Simulation summary

K2NaP (space group P63/mmc) | r2SCAN+rVV10 | ⟨q_Bader⟩(K) 0.70 e | ⟨q_Bader⟩(Na) 0.75 e | ⟨q_Bader⟩(P) -2.15 e
orthorhombic ScRhSn2 (space group Cmcm, No. 63) | DFT-r2SCAN | G-modulus 32.7 GPa | modulus of elasticity 89.1 GPa | ν 0.36 | calculated density 7.87 g/cm^3 | modulus of hydrostatic compression 106 GPa | universal anisotropy index A^U 1.8
Ba4RhAuZn2 (space group P-6m2) | PBEsol + SOC | ωp (E ∥ a) 1.8 eV | c-axis plasma frequency 1.7 eV
(111) cubic Cr3Al surface (space group Pm-3n, No. 223), outermost layer a half-occupied layer of Cr, subsurface Al | DFT-r2SCAN | local magnetic moment of the topmost Cr atoms 3.55 μB
tetragonal YbZr2H7 (space group I4mm, No. 107) | DFT-r2SCAN | DOS(EF) 0.096 per eV per atom
chalcopyrite copper aluminum disulfide (space group I-42d, No. 122) | DFT-r2SCAN | G-modulus 38 GPa | modulus of elasticity 100 GPa
Y2Mn2Co15 (space group R-3m) | DFT-r2SCAN | formation energy -0.1 eV/atom
(010) orthorhombic CaNi2P4 surface (space group Fddd, No. 70), 4.6 Å film | r2SCAN+rVV10 | WF 4.1 eV
BaPtS2 (space group Cmcm) | HSE06 + SOC | σaa/τ at zero doping and T = 600 K 0.00070 ×10¹⁸ per Ω m s | σaa/τ at zero doping and T = 900 K 0.028 ×10¹⁸ per Ω m s | intrinsic σ/τ along b at 600 K 0.00052 ×10¹⁸ per Ω m s | intrinsic σ/τ along b at 900 K 0.015 ×10¹⁸ per Ω m s | intrinsic c-axis conductivity normalised by the relaxation time τ at 600 K 0.0029 ×10¹⁸ per Ω m s | intrinsic c-axis conductivity normalised by the relaxation time τ at 900 K 0.11 ×10¹⁸ per Ω m s
CuGaAl (space group F-43m) | DFT-r2SCAN | unscreened Drude plasma energy 8.41 eV | lowest-energy plasmon 15.08 eV | negative of the ratio of the real to the imaginary part of the permittivity at 633 nm 0.01 | solar-weighted absorptance of an optically thick sample 28 % | visible light transmission (VLT) through a 10 nm film 32 % | avg. Im ε_inter for λ from 800 to 2500 nm 11
tetragonal vanadyl molybdate (space group P4/n, No. 85) | DFT-HSE06 | formation energy -2.2 eV/atom
ZrMo2 in contact with 3C-SiC(110) | DFT-r2SCAN | interfacial energy 1.79 J m-2
tetragonal Pd3AgAu4 (space group I4/mmm, No. 139) | DFT-r2SCAN | avg. Im ε_inter for λ from 800 to 2500 nm 35
tetragonal Mg3VO4 (space group I4/mmm, No. 139) | r2SCAN+U | formation energy -2.8 eV/atom
TaIrZn (space group Cmcm) | DFT-r2SCAN | per-atom electron population of the occupied Ta(5d) states 4.1 | Ta 5d-band center vs. EF (occupied states) -3.25 eV | per-atom electron population of the occupied Ir(5d) states 8.0 | Ir 5d-band center vs. EF (occupied states) -3.82 eV | per-atom electron population of the occupied Zn(3d) states 9.9 | Zn 3d-band center vs. EF (occupied states) -7.82 eV
monoclinic La3NiIr (space group C2/m, No. 12) | DFT-r2SCAN | 450 nm reflectance 45 % | 550 nm reflectance 51 % | 633 nm reflectance 50 % | 650 nm reflectance 50 %
orthorhombic RbH2I (space group Pmmn, No. 59) | DSH | calculated band gap 7.3 eV
tetragonal NbMnSi (space group P4/nmm, No. 129) | DFT-r2SCAN | size of the Mn NMR quadrupolar coupling CQ 21.8 MHz | Mn NQR frequency ν_NQR (highest line) 6.53 MHz | Vzz at the Si nucleus -0.86 ×10²¹ V/m² | Si-site field-gradient asymmetry parameter 0.00
triclinic C6H16N2O10Te2V2 (space group P-1, No. 2), p-type transport | HSE06 + SOC | thermopower at 900 K for a doping level of 1e+18 cm⁻³ 716 uV/K | thermopower at 900 K for a doping level of 1e+19 cm⁻³ 517 uV/K | thermopower at 900 K for a doping level of 1e+20 cm⁻³ 319 uV/K | thermopower at 900 K for a doping level of 1e+21 cm⁻³ 121 uV/K
orthorhombic HgCd2S3 (space group Cmc2_1, No. 36), interstitial cadmium | r2SCAN+rVV10 with HSE06 band edges (remark: further charges may be stable) | ε(+2/0) − Ev 1.30 eV | Ec − ε(+2/0) 0.31 eV
hexagonal Cs6PbSe4 (space group P6_3mc, No. 186) | r2SCAN+rVV10 | distance to the convex hull 0.0 meV atom⁻¹ | cohesive energy (E_coh) 2.94 eV/atom | calculated density 4.66 g/cm^3 | energy of formation including the spin-orbit interaction -1.233 eV/atom
monoclinic Co2PuBr8 (space group C2/m, No. 12) | r2SCAN+U+rVV10 | effective mass of holes in the b direction 0.89 m_e | hole effective mass mh* at 2° from the (100) normal 5.9 m_e | hole effective mass mh* at 2° from [001] 39 m_e
triclinic C12H19NOZn (space group P-1, No. 2) | r2SCAN+rVV10 | ⟨q_Bader⟩(N) -1.34 e | ⟨q_Bader⟩(H) 0.01 e | ⟨q_Bader⟩(Zn) 1.10 e | ⟨q_Bader⟩(C) 0.10 e | ⟨q_Bader⟩(O) -1.23 e
orthorhombic NbIrS4 (space group Pmn2_1, No. 31), p-type transport | r2SCAN + SOC (remark: The undoped crystal's own electrons and holes change the coefficient by 10 μV/K or more up to 10¹⁸ per cm³ at 300 K, up to 10²⁰ at 600 K and up to 10²⁰ at 900 K, and the second set's often at heavier doping and lower temperature too. Those values, of which some even have their sign reversed, hang on the gap, and on giving electrons and holes the same relaxation time. r2SCAN usually makes a gap too narrow. HSE06 gives these bands a gap of 0.85 eV) | thermopower at 300 K for a doping level of 1e+18 cm⁻³ 589 uV/K | thermopower at 300 K for a doping level of 1e+19 cm⁻³ 420 uV/K | thermopower at 300 K for a doping level of 1e+20 cm⁻³ 221 uV/K | thermopower at 300 K for a doping level of 1e+21 cm⁻³ 27 uV/K
rhombohedral Ba2Zr7O16 (space group R-3, No. 148), antisite barium on the zirconium sublattice, site 18f at 0.0 0.37 0.88 | r2SCAN with HSE06 band edges (remark: further charges may be stable) | free-to-bound emission linewidth at 300 K (electron capture in charge state -1) 0.75 eV
InGa7Sb8 (space group F-43m), In 3d5/2 core level | DFT-HSE06 | BE relative to the VBM 441.45 eV
rock-salt LaSb (space group Fm-3m), electrons | r2SCAN + SOC (remark: The undoped crystal's own electrons and holes change the coefficient by 10 μV/K or more up to 10²⁰ per cm³ at 300 K, up to 10²⁰ at 600 K and up to 10²⁰ at 900 K, and the second set's often at heavier doping and lower temperature too. Those values hang on the overlap, and on giving electrons and holes the same relaxation time. r2SCAN can close a real gap. HSE06 gives these bands no gap) | maximum S²σ/τ at 300 K 4.0 ×10¹⁰ W/(m K² s) | maximum S²σ/τ at 600 K 15 ×10¹⁰ W/(m K² s) | maximum S²σ/τ at 900 K 30 ×10¹⁰ W/(m K² s)
triclinic Na4TcO5 (space group P-1, No. 2) | DFT-HSE06 | calculated band gap 1.9 eV
zinc-blende boron antimonide, hydrogen in an interstitial position | r2SCAN, against HSE06's band edges | donor energy level below the bottom of the conduction band 0.76 eV | acceptor ionisation energy (EA − EV) 0.59 eV | deepest defect energy level (above the VBM or below the CBM, whichever is closer) 0.59 eV | formation energy of interstitial H⁺ with the Fermi level at the valence band maximum 2.04 eV
orthorhombic NaTa3N5 (space group Cmcm, No. 63) | DFT-PBEsol | formation energy -1.1 eV/atom
monoclinic GdRuO4 (space group C2/c, No. 15) | DFT-r2SCAN | G-modulus 76 GPa | modulus of elasticity 197 GPa
rhombohedral YRu3Si7 (space group R-3c, No. 167) | DFT-r2SCAN | product of resistivity and electron mean free path along the least favourable axis 31.9 ×10⁻¹⁶ Ω m²